First-principles data

* Hf3GeO8 (I-42m): r2SCAN, harmonic, at constant volume harmonic heat capacity at 298 K by r2SCAN 220 J/(mol K)